First-principles data

* SrNiSb in P-6m2, no. 187: PBEsol with the coupling to phonons electronic heat capacity coefficient γ_el 6.40 mJ/(mol K²)
* Gd5Ni3 in I4/mcm, no. 140: r2SCAN V/N 23 Å³ per atom